{"formula": "Cu₃ScS₃", "sg": "R-3", "case": "H interstitial (Hᵢ)", "xc": "the study of a defect (r²SCAN, against HSE06's band edges)", "defect formation energy at mid-gap under the most favorable growth conditions [eV]": 2.08}
{"formula": "C14H26N4O10", "sg": "P-1", "xc": "r²SCAN+rVV10", "occupation n_2p per C atom": 2.6, "C 2p-band center vs. VBM (occupied states) [eV]": -5.22, "occupation n_1s per H atom": 0.5, "H 1s-band center vs. VBM (occupied states) [eV]": -6.39, "occupation n_2p per O atom": 4.8, "O 2p-band center vs. VBM (occupied states) [eV]": -2.85}
{"formula": "V₄CrNi", "sg": "P4/mmm", "xc": "r2SCAN", "occupation n_3d per V atom": 3.9, "vanadium 3d band centre (filled states only, Fermi level at zero) [eV]": -1.82, "occupation n_3d per Cr atom": 5.3, "chromium 3d band centre (filled states only, Fermi level at zero) [eV]": -1.66, "occupation n_3d per Ni atom": 8.8, "nickel 3d band centre (filled states only, Fermi level at zero) [eV]": -2.64}
{"formula": "Ir3Ge7", "sg": "Im-3m", "xc": "r²SCAN with spin–orbit coupling", "remark": "The undoped crystal's own electrons and holes change the coefficient by 10 μV/K or more up to 10²¹ per cm³ at 300 K, up to 10²¹ at 600 K and up to 10²¹ at 900 K, and the second set's often at heavier doping and lower temperature too. Those values hang on the overlap, and on giving electrons and holes the same relaxation time. HSE06 gives these bands no gap", "ratio of electrical conductivity to relaxation time at 300 K without doping [×10¹⁸ per Ω m s]": 46, "ratio of electrical conductivity to relaxation time at 600 K without doping [×10¹⁸ per Ω m s]": 46, "ratio of electrical conductivity to relaxation time at 900 K without doping [×10¹⁸ per Ω m s]": 49}
{"formula": "Sc₂MgCo₅B₂", "sg": "P4/mbm", "xc": "r2SCAN", "Vzz(Sc) [×10²¹ V/m²]": 3.22, "(Vxx − Vyy)/Vzz at the Sc site": 0.48, "modulus of the scandium nuclear quadrupole coupling e²Qq/h [MHz]": 17.2, "highest nuclear quadrupole resonance frequency of scandium [MHz]": 3.59, "Vzz(Mg) [×10²¹ V/m²]": 0.19, "(Vxx − Vyy)/Vzz at the Mg site": 0.35}
{"formula": "Rb₄Pt₃S₅", "sg": "R-3", "case": "temperature: 300", "xc": "r2SCAN", "lattice thermal conductivity κL in the c direction at 300 K from the phonon BTE with the r2SCAN functional [W/(m·K)]": 0.25}
{"formula": "RbLi2Ga2(BO3)3", "sg": "P2/c", "case": "at 300 K", "xc": "r2SCAN", "constant-volume volumetric heat capacity ρc_v [MJ/(m³ K)]": 2.26}
{"formula": "Sc₂CSe", "sg": "R-3m", "xc": "r2SCAN", "CIELAB lightness L*": 69, "CIELAB a*": 0.00, "color parameter b*": 3, "C* (CIELAB color)": 3}
{"formula": "a-SiO₂–CaO (80 mol% SiO₂, 20 mol% CaO)", "xc": "r²SCAN+rVV10", "remark": "a learned potential made the glass", "ion-clamped dielectric constant": 2.33, "static permittivity εs": 5.47}
{"formula": "Y₂NbVO₈", "sg": "I-4m2", "xc": "PBEsol", "transverse sound velocity vt of the polycrystalline aggregate [km s⁻¹]": 3.198, "Debye temperature from elastic constants [K]": 446.7}
{"formula": "FeIr₂Pt", "sg": "I-4m2", "xc": "r2SCAN", "ρλ product along the least favorable axis [×10⁻¹⁶ Ω m²]": 13.8, "degree of spin polarization of the current [%]": -8}
{"formula": "C₁₂H₁₅N₃O₄", "sg": "P1", "xc": "r²SCAN+rVV10", "distance between the nearest hydrogen and oxygen atoms [Å]": 0.98, "distance between the nearest hydrogen and nitrogen atoms [Å]": 1.01, "distance between the nearest carbon and hydrogen atoms [Å]": 1.08, "dNN(C–C) [Å]": 1.21, "distance between the nearest carbon and oxygen atoms [Å]": 1.24, "distance between the nearest carbon and nitrogen atoms [Å]": 1.32}
{"formula": "Mg₃Ni₅O₈", "sg": "R-3m", "case": "T = 300 K", "xc": "r²SCAN+U", "intragranular κ_lat along the a axis (grain size 100 nm) [W/(m·K)]": 12, "lattice thermal conductivity along the b axis within a single 100 nm grain [W/(m·K)]": 12, "κL along c in a single 100 nm grain [W/(m·K)]": 9.9}
{"formula": "Ti₅Sn₃", "sg": "P6₃/mcm", "xc": "r²SCAN+rVV10", "shear modulus [GPa]": 55, "Young's modulus (Y) [GPa]": 144}
{"formula": "cubic Cs₂TlAgCl₆", "measured": "band gap = 1.96 eV (double perovskite, direct, parity-forbidden transition)", "xc": "HSE06", "theoretical smallest direct band-gap energy Eg,dir [eV]": 0.67, "theoretical band-gap energy (incl. SOC) [eV]": 0.66, "theoretical lowest direct bandgap including spin-orbit interaction [eV]": 0.66}
{"formula": "C₁₂H₁₁ClN₄O", "sg": "P-1", "xc": "r²SCAN+rVV10", "density-of-states mass of conduction electrons [m_e]": 6.5, "conduction band effective density of states Nc at 300 K [cm⁻³]": 4.1e+20, "splitting between the lowest and second-lowest conduction bands [eV]": 0.15, "hole effective mass [m_e]": 9.4, "m*_DOS,h [m_e]": 10, "effective DOS Nv (T = 300 K) [cm⁻³]": 8.1e+20}
{"formula": "ZnPd₂Se₃", "sg": "P-3m1", "xc": "r2SCAN", "distance between the nearest palladium and selenium atoms [Å]": 2.45, "distance between the nearest zinc and selenium atoms [Å]": 2.74}
{"formula": "MgV₂O₆", "sg": "Amm2", "xc": "r2SCAN", "remark": "signs depend on the cell's orientation", "lattice-mediated part of the Pockels coefficient r51 [pm/V]": 2.58, "lattice-mediated part of the Pockels coefficient r33 [pm/V]": 0.07, "lattice-mediated part of the Pockels coefficient r42 [pm/V]": -0.49, "lattice-mediated part of the Pockels coefficient r13 [pm/V]": -0.38, "lattice-mediated part of the Pockels coefficient r23 [pm/V]": -0.07}
{"formula": "TbWB₄", "sg": "Pbam", "xc": "r2SCAN", "occupation n_5d per Tb atom": 2.1, "Tb 5d-band center vs. VBM (occupied states) [eV]": -3.77, "occupation n_5d per W atom": 4.7, "W 5d-band center vs. VBM (occupied states) [eV]": -3.29, "occupation n_2p per B atom": 2.5, "B 2p-band center vs. VBM (occupied states) [eV]": -4.41}
{"formula": "K₈Pd₃H₈", "sg": "C2/m", "xc": "HSE06", "theoretical smallest direct band-gap energy Eg,dir [eV]": 1.53, "theoretical band-gap energy (incl. SOC) [eV]": 1.51}
{"formula": "Mg₂Co₃O₈", "sg": "P6₃mc", "case": "T = 300 K", "xc": "r²SCAN+U", "intragranular κ_lat along the a axis (grain size 100 nm) [W/(m·K)]": 15, "lattice thermal conductivity along the b axis within a single 100 nm grain [W/(m·K)]": 15, "κL along c in a single 100 nm grain [W/(m·K)]": 6.0}
{"formula": "Rb₂GaWF₆", "sg": "Fm-3m", "xc": "r²SCAN+U", "theoretical energy gap [eV]": 3.8}
{"formula": "MoMnFe (110) surface", "sg": "P4₁22", "xc": "r2SCAN", "surface energy σ [J/m2]": 2.6}
{"formula": "Sc₄FeAl₃", "sg": "P4/mmm", "case": "+2.4% (001) biaxial strain, out-of-plane dimension fixed", "xc": "PBEsol", "D(E) averaged from about 0.2 eV below to about 0.2 eV above EF [states/eV per atom]": 0.405, "average in-plane stress (tensile positive) [GPa]": 4.572}
{"formula": "C₁₈H₁₀Br₂N₂O₄", "sg": "P2₁/c", "xc": "r²SCAN+rVV10", "ΔE(VB1–VB2) [eV]": 0.00}
{"formula": "ZnHfN₂", "sg": "I-42d", "xc": "r2SCAN", "static εr": 11}
{"formula": "ZnC₄N₂H₄I₂", "sg": "P2₁/m", "xc": "r²SCAN+rVV10", "elastic stiffness constant C11 [GPa]": 21.1, "elastic stiffness constant C12 [GPa]": 11.5, "elastic stiffness constant C13 [GPa]": 9.8, "elastic stiffness constant C22 [GPa]": 19.2, "elastic stiffness constant C23 [GPa]": 5.3, "elastic stiffness constant C33 [GPa]": 17.5}
{"formula": "C₉H₁₈N₂O₂", "sg": "P-1", "xc": "r²SCAN+rVV10", "occupation n_2p per N atom": 3.9, "N 2p-band center vs. VBM (occupied states) [eV]": -4.98}
{"formula": "Ba₂BiZnO₆", "sg": "Fm-3m", "xc": "r2SCAN", "shear modulus [GPa]": 42, "Young's modulus (Y) [GPa]": 112}
{"formula": "BaLa₂Hg₃", "sg": "P4/mmm", "xc": "WC", "theoretical energy gap [eV]": 0.0}
{"formula": "NiAs-type TiSe (10-10) surface", "sg": "P6₃/mmc", "case": "terminated by Se over 2 Ti", "xc": "r2SCAN", "isotropic surface stress f (tensile positive) [N/m]": 0.1}
{"formula": "TaPtSSe3", "sg": "P3m1", "case": "As substituting for Se (site 3 of 3), 1 in 12", "xc": "rev-vdW-DF2", "remark": "doubtful: it includes the strain energy of another functional's geometry", "energy of substitution [eV]": 0.7}